Computed values

Q: What does r²SCAN give for lithium thallium sulfide (LiTlS₂) (space group I4̄2d)?
A: The unit-cell volume is 380.2 Å³, the number of formula units Z is 4 and the volume per atom is 23.76 Å³.

Task: estimate the PBE result for NiPt (space group Pm-3m).
Answer: unit-cell volume 26.62 Å³ and number of formula units Z 1

Task: estimate the r²SCAN result for Ga4GeS4 (space group Pa-3).
Answer: unit-cell volume 1530 Å³ and number of atoms in the cell 72

Task: estimate the LDA result for intermetallic HfRuIrGa (space group F4̄3m).
Answer: unit-cell volume (Z = 4) 236.1 Å³ and volume per atom 14.75 Å³

Q: What does Stillinger-Weber (force field) give for cadmium zinc selenide (Cd₃ZnSe₄) (space group Pc)?
A: The unit-cell volume is 422.0 Å³ and the number of formula units Z is 2.

Q: What does PBEsol give for intermetallic PdCoNiSn₄ (space group P1)?
A: The unit-cell volume is 128.1 Å³, the number of atoms in the cell is 7 and the volume per atom is 18.30 Å³.

Task: estimate the HISS result for cesium potassium platinum telluride (CsKPtTe₂) (space group Imm2).
Answer: unit-cell volume (10 atoms) 360.2 Å³

Q: What does HSE06+D3 give for chalcopyrite LISe?
A: The unit-cell volume is 395.5 Å³ and the number of formula units Z is 4.

Q: What does MACE-MPA-0 (machine-learned potential) give for WTeO6 (space group R-3)?
A: The unit-cell volume (hexagonal axes, 24 atoms) is 302.9 Å³.

Q: What does PBEsol give for palladium manganese nickel oxide (Pd₂MnNiO₄) (space group P2/m)?
A: The unit-cell volume is 85.05 Å³ and the number of formula units Z is 1.

Q: What does r²SCAN give for barium bismuth nitride (Ba₃BiN₄) (space group Immm)?
A: The unit-cell volume is 405.9 Å³ and the number of atoms in the cell is 16.

Task: estimate the HSE06 result for intermetallic Nb₂VCuAu (space group I4mm).
Answer: unit-cell volume 156.0 Å³ and number of formula units Z 2

Task: estimate the r²SCAN+rVV10 result for indium gallium antimonide (In₃GaSb₄) (space group I4̄2m).
Answer: unit-cell volume 528.0 Å³ and number of atoms in the cell 16

Q: What does r²SCAN give for intermetallic Zr₃Sc₃Rh₄In₆ (space group Amm2)?
A: The unit-cell volume (32 atoms) is 638.4 Å³.

Q: What does PBEsol give for ZnGaSnAs3 (space group Imm2)?
A: The unit-cell volume is 291.7 Å³ and the number of formula units Z is 2.

Task: estimate the r²SCAN result for ZnSi₂O₅ (space group C222₁).
Answer: unit-cell volume 414.7 Å³, number of atoms in the cell 32 and volume per atom 12.96 Å³

Task: estimate the r²SCAN result for TaWTcC₂N (space group Pmm2).
Answer: unit-cell volume 123.8 Å³, number of formula units Z 2 and volume per atom 10.32 Å³

Task: estimate the WC result for gallium(III) nitride (space group R3̄m).
Answer: unit-cell volume (hexagonal axes) 144.9 Å³ and number of atoms in the cell 12

Task: estimate the r²SCAN-L result for LuTaN₂O (space group Ima2).
Answer: unit-cell volume 244.3 Å³, number of atoms in the cell 20 and volume per atom 12.21 Å³

Task: estimate the PET-OMat-S (machine-learned potential) result for intermetallic Nb₂NiPt (space group C2/m).
Answer: unit-cell volume (Z = 4) 249.4 Å³

Task: estimate the r²SCAN+U result for potassium iron fluoride (KFeF₅) (space group C2/c).
Answer: unit-cell volume (Z = 4) 406.3 Å³

Q: What does EAM (force field) give for intermetallic W₅Mo₄ (space group I4/mmm)?
A: The unit-cell volume (18 atoms) is 285.0 Å³ and the volume per atom is 15.83 Å³.

Task: estimate the r²SCAN result for intermetallic GdCoAl₅ (space group P4/mmm).
Answer: unit-cell volume 119.9 Å³ and number of formula units Z 1

Task: estimate the LDA result for ZrHfCN (space group R3m).
Answer: unit-cell volume (hexagonal axes) 142.2 Å³, number of atoms in the cell 12 and volume per atom 11.85 Å³

Q: What does PET-OMAD-S (machine-learned potential) give for magnesium zinc oxide (Mg₅ZnO₆) (space group C2/m)?
A: The unit-cell volume (24 atoms) is 226.5 Å³.

Q: What does LDA give for SiC₃ (space group P4̄m2)?
A: The unit-cell volume is 31.59 Å³ and the number of formula units Z is 1.

Task: estimate the r²SCAN result for mercury zinc telluride (HgZnTe₂) (space group Pna2₁).
Answer: unit-cell volume 508.5 Å³ and number of atoms in the cell 16

Task: estimate the r²SCAN+rVV10 result for KGeBrCl2 (space group Pna21).
Answer: unit-cell volume (Z = 4) 591.6 Å³

Task: estimate the r²SCAN result for sodium lithium sulfide (NaLi₃S₂) (space group P2₁/m).
Answer: unit-cell volume 189.0 Å³, number of formula units Z 2 and volume per atom 15.75 Å³

Task: estimate the r²SCAN result for manganese nickel phosphide (MnNiP) (space group P6̄2m).
Answer: unit-cell volume (Z = 3) 106.0 Å³ and volume per atom 11.78 Å³

Q: What does LDA+U give for BaAgSF (space group P4/nmm)?
A: The unit-cell volume is 157.0 Å³ and the number of atoms in the cell is 8.

Task: estimate the r²SCAN result for yttrium tantalum nitride (Y₅TaN₆) (space group C2/m).
Answer: unit-cell volume (Z = 2) 327.4 Å³